Computed values

Task: estimate the PBE+D3 result for MgCuO3 in R-3 (remark: another spin order may be lower).
Answer: magnetic moment 1.0 μB/formula unit